DFT results

At the DFT-r2SCAN level, Fe9ZnGe2 (space group I4/mmm, tetragonal) shows a resistivity times mean free path along worst axis of 14.5 ×10⁻¹⁶ Ω m² and a spin polarisation of current of 71 %.